We ran r2SCAN with HSE06 band edges on a Si atom occupying a N lattice site (Si$_{\mathrm{N}}$) in Zr$_2$ON$_2$ (space group P1, no. 1) (at (0.49, 0.8, 0.52), Wyckoff 1a) (remark: further charges may be stable) and found that its no. of unpaired electrons for defect charge +3 is 0.00, its no. of unpaired electrons for defect charge +1 is 0.00 and its no. of unpaired electrons for defect charge 0 is 1. We ran r2SCAN+rVV10 with HSE06 band edges on Sn on Se's site in SnSiSe3 (space group P21/c) (site 4e at 0.51 0.72 0.81) and found that its no. of unpaired electrons for defect charge +1 is 1, its no. of unpaired electrons for defect charge 0 is 0.00, its no. of unpaired electrons for defect charge -1 is 1 and its no. of unpaired electrons for defect charge -2 is 0.00. When a Ge-on-Cd antisite defect (Ge$_{\mathrm{Cd}}$) in Cd$_2$GeSiP$_4$ (space group I-4, no. 82) (at (0, 0, 0), Wyckoff 2a) is calculated with r2SCAN with HSE06 band edges, the no. of unpaired electrons for defect charge +2 is 0.00, the no. of unpaired electrons for defect charge +1 is 1 and the no. of unpaired electrons for defect charge 0 is 0.00. We ran r2SCAN with HSE06 band edges on a Mg interstitial (Mg$_{\mathrm{i}}$) in magnesium selenate (space group Pnma, no. 62) (remark: further charges may be stable) and found that its no. of unpaired electrons for defect charge +2 is 0.00, its no. of unpaired electrons for defect charge +1 is 1 and its no. of unpaired electrons for defect charge 0 is 0.00. We ran r2SCAN with HSE06 band edges on a Li atom occupying a Sr lattice site (Li$_{\mathrm{Sr}}$) in SrZn$_2$As$_2$O$_8$ (space group P2$_1$/c, no. 14) and found that its no. of unpaired electrons for defect charge +1 is 0.00, its no. of unpaired electrons for defect charge 0 is 1 and its no. of unpaired electrons for defect charge -1 is 0.00. When a Si-on-N antisite defect (Si$_{\mathrm{N}}$) in SrSi$_7$N$_{10}$ (space group Pc, no. 7) (at (0.2, 0.16, 0.33), Wyckoff 2a) is calculated with r2SCAN with HSE06 band edges (remark: further charges may be stable), the no. of unpaired electrons for defect charge +3 is 0.00, the no. of unpaired electrons for defect charge +2 is 1, the no. of unpaired electrons for defect charge +1 is 0.00, the no. of unpaired electrons for defect charge 0 is 1 and the no. of unpaired electrons for defect charge -1 is 0.00. We ran r2SCAN with HSE06 band edges on Mg vacancy in Ba3MgNb2O9 (space group P-3m1) (remark: further charges may be stable) and found that its no. of unpaired electrons for defect charge +3 is 1 and its no. of unpaired electrons for defect charge -2 is 0.00. We ran r2SCAN with HSE06 band edges on a N atom occupying an O lattice site (N$_{\mathrm{O}}$) in gittinsite (ZrCaSi$_2$O$_7$) (Wyckoff 2b, (x, y, z) = (0, 0.23, 0.5)) and found that its no. of unpaired electrons for defect charge +1 is 2, its no. of unpaired electrons for defect charge 0 is 1 and its no. of unpaired electrons for defect charge -1 is 0.00. We ran r2SCAN+rVV10 with HSE06 band edges on C on O's site in Te2SO7 (space group Pmn21) (site 2a at 0 0.36 0.78) (remark: The perfect crystal gains by a distortion that a defect or a carrier set off in another calculation, so it is probably unstable at 0 K, and these numbers are for the undistorted form) and found that its no. of unpaired electrons for defect charge +2 is 0.00, its no. of unpaired electrons for defect charge +1 is 1, its no. of unpaired electrons for defect charge 0 is 0.00, its no. of unpaired electrons for defect charge -1 is 1 and its no. of unpaired electrons for defect charge -2 is 0.00. When a Li interstitial defect (Li$_{\mathrm{i}}$) in β-potassium carbonate (space group C2/c, no. 15) is calculated with r2SCAN with HSE06 band edges (remark: further charges may be stable), the no. of unpaired electrons for defect charge +1 is 0.00 and the no. of unpaired electrons for defect charge 0 is 1. We ran r2SCAN with HSE06 band edges on Li on Sr's site in SrYF5 (space group C2/c) (remark: further charges may be stable) and found that its no. of unpaired electrons for defect charge 0 is 1 and its no. of unpaired electrons for defect charge -1 is 0.00. We ran r2SCAN with HSE06 band edges on a Cu interstitial (Cu$_{\mathrm{i}}$) in alpha-Cu$_2$BaSe$_2$ and found that its no. of unpaired electrons for defect charge +1 is 0.00 and its no. of unpaired electrons for defect charge 0 is 1.